Simulation summary

r2SCAN+rVV10 predicts that LuBiO3(10-10) surface [R3c] has a surface energy of 1.2 J m⁻².
DFT-r2SCAN gives Bi3AlO6(010) surface [Cmc21] (outermost layer 2 O, subsurface O) a surface energy of 0.4 J m⁻².